Calculated properties

tetragonal LaMo2Ga2C (P4/mmm, tetragonal); DFT-HSE06; volume of the conventional unit cell 102.7 Å³; number of atoms in the cell 6
tetragonal Dy4As3S (I4/mmm, tetragonal); DFT-r2SCAN; volume of the conventional unit cell (Z = 2) 376.6 Å³
orthorhombic TiSe2 (titanium diselenide) (Pbcn, orthorhombic); DFT-r2SCAN; volume of the conventional unit cell 265.3 Å³; number of formula units Z 4
sperrylite (platinum diarsenide); PET-OMat-S (machine-learned potential); volume of the conventional unit cell 222.8 Å³; number of formula units Z 4
rhombohedral Ag2SnTe2 (R-3m, rhombohedral); r²SCAN+rVV10; volume of the conventional unit cell (hexagonal axes) 415.2 Å³; number of atoms in the cell 15
Ag2LiRhH6 (Fm-3m); DFT-r2SCAN; volume of the conventional unit cell 348.9 Å³; number of formula units Z 4
monoclinic ScYAl2N4 (P2/m, monoclinic); DFT-r2SCAN; volume of the conventional unit cell (Z = 1) 85.17 Å³; volume per atom 10.65 Å³
monoclinic CuAgZnSnS4 (P2_1, monoclinic); DFT-PBEsol; volume of the conventional unit cell (Z = 2) 333.9 Å³
rhombohedral ZnHgSeTe (R3m, rhombohedral); DFT-r2SCAN; volume of the conventional unit cell (hexagonal axes, 12 atoms) 346.9 Å³
rhombohedral NaNbN2 (R-3m, rhombohedral); DFT-HSE06; volume of the conventional unit cell (hexagonal axes, 12 atoms) 141.8 Å³; volume per atom 11.82 Å³
rock-salt lead(II) telluride (Fm-3m, cubic); AM05; volume of the conventional unit cell 270.4 Å³; number of formula units Z 4
orthorhombic CaRhIn (Pnma, orthorhombic); MACE-MPA-0 (machine-learned potential); volume of the conventional unit cell 269.3 Å³; number of formula units Z 4
In4Te2SeS (Fmm2); PET-OMAD-S (machine-learned potential); volume of the conventional unit cell 905.0 Å³; number of atoms in the cell 32
orthorhombic CdZrO3 (cadmium zirconate) (Pnma, orthorhombic); DFT-r2SCAN; volume of the conventional unit cell (20 atoms) 252.7 Å³
orthorhombic TaNb4N5 (Amm2, orthorhombic); DFT-PBEsol; volume of the conventional unit cell 213.1 Å³; number of atoms in the cell 20
tetragonal Cr2Pu3N6 (I4/mmm, tetragonal); DFT-r2SCAN; volume of the conventional unit cell 268.6 Å³; number of atoms in the cell 22; volume per atom 12.21 Å³
orthorhombic Ti2VIr (Ama2, orthorhombic); DFT-r2SCAN; volume of the conventional unit cell 238.2 Å³; number of atoms in the cell 16
orthorhombic PbO (lead monoxide) (Pmn2_1, orthorhombic); rev-vdW-DF2; volume of the conventional unit cell 76.28 Å³; number of formula units Z 2
monoclinic TaWGe2Si2 (C2/m, monoclinic); DFT-PBEsol; volume of the conventional unit cell 175.3 Å³; number of atoms in the cell 12
orthorhombic Sc2Rh5Si (Cmmm, orthorhombic); DFT-r2SCAN; volume of the conventional unit cell 232.3 Å³; number of formula units Z 2
cubic PdNiAuZn (F-43m, cubic); DFT-PBEsol; volume of the conventional unit cell 219.4 Å³; number of atoms in the cell 16; volume per atom 13.71 Å³
triclinic AgPbF6 (P-1, triclinic); PET-MAD-S 1.6 (machine-learned potential); volume of the conventional unit cell 124.6 Å³; number of atoms in the cell 8
orthorhombic Si3Ge (Fmm2, orthorhombic); GFN1-xTB (tight binding); volume of the conventional unit cell 379.3 Å³; number of formula units Z 4; volume per atom 23.70 Å³
tetragonal TmCuIn2 (I4/mmm, tetragonal); DFT-r2SCAN; volume of the conventional unit cell (Z = 4) 330.9 Å³; volume per atom 20.68 Å³